DFT results

formula & space group & method & remark & result \\
\hline
manganese selenide & No. 194 & GGA-PBEsol & - & net moment 0.00 μB per formula unit \\
olivine-type lithium cobalt phosphate & - & r2SCAN+U & - & net moment 0.00 μB/formula unit \\
Nb$_{3}$P & No. 82 & r²SCAN & - & magnetic moment 0.00 μB per formula unit \\
Zr$_{3}$Fe$_{2}$SiP$_{2}$ & No. 63 & GGA-PBE & - & net moment 0.04 μB per formula unit \\
KTlTe$_{2}$ & No. 140 & HSE & - & magnetic moment 0.00 μB/formula unit \\
Cd2GeON2 & Cc & r²SCAN & - & net magnetic moment 0.00 μB per formula unit \\
Ga7Al4As11 & Imm2 & r²SCAN & - & net moment 0.00 μB/formula unit \\
ThRu$_{2}$Ge$_{2}$ & No. 139 & r²SCAN & - & total magnetic moment 0.00 μB per formula unit \\
CeThO4 & I41/amd & HSE & - & net moment 0.00 μB/formula unit \\
Mn$_{2}$VO$_{5}$ & No. 15 & HSE & - & total magnetic moment 1.00 μB per formula unit \\
MoTeSe & Pnma & r2SCAN+rVV10 & - & magnetic moment per formula unit 0.00 μB \\
CoEuP2Rh4 & Immm & GGA-PBEsol & another spin order may be lower & net moment per formula unit 6.44 μB \\